AlInN$_4$ScY (Pmm2) by GGA-PBEsol -> unit-cell volume 94.62 Å³, number of formula units Z 1
Ce6Mg23Sn (Fm-3m) by r²SCAN -> unit-cell volume (120 atoms) 3133 Å³
NaO$_3$Ta (R-3) by PW91 -> unit-cell volume (hexagonal axes, 30 atoms) 399.3 Å³
Ca$_{10}$O$_{24}$P$_6$Se (P-3) by r²SCAN -> unit-cell volume (41 atoms) 533.4 Å³
LaLuAg2 (Fm-3m) by r²SCAN -> unit-cell volume (Z = 4) 401.8 Å³
Ba$_3$N$_6$NpTh$_2$ (C2/m) by r²SCAN -> unit-cell volume (Z = 2) 455.5 Å³, volume per atom 18.98 Å³
AlPS$_4$ (I-4) by HSE06+D3 -> unit-cell volume 253.8 Å³, number of atoms in the cell 12
Br$_6$CsCuHf (P1) by r²SCAN+rVV10 -> unit-cell volume 281.9 Å³, number of formula units Z 1, volume per atom 31.32 Å³
Ca$_2$Cu(AsO$_4$)$_2$·2H$_2$O (P2$_1$/c) by r²SCAN+U -> unit-cell volume (Z = 2) 405.5 Å³, volume per atom 10.67 Å³
Pt$_9$Rh$_7$Ta$_4$ (P4/mmm) by r²SCAN -> unit-cell volume 598.8 Å³, number of atoms in the cell 40
3C-SiC (F-43m) by GGA-PBE -> unit-cell volume (Z = 4) 83.63 Å³
Cu$_2$GaO$_4$Sc (P-3m1) by WC -> unit-cell volume 94.74 Å³, number of formula units Z 1
Y2Si2O7 (Pnma) by HSE -> unit-cell volume (Z = 4) 561.9 Å³
As$_8$Be$_2$Cd$_2$PbSn$_3$ (C2) by PET-OMAD-S (machine-learned potential) -> unit-cell volume 801.6 Å³, number of formula units Z 2, volume per atom 25.05 Å³
double perovskite Ba$_2$BiLuO$_6$ by BEEF-vdW -> unit-cell volume 647.1 Å³, number of formula units Z 4
cubic antiperovskite Ca$_3$OSn by GGA-PBEsol -> unit-cell volume 109.2 Å³, number of formula units Z 1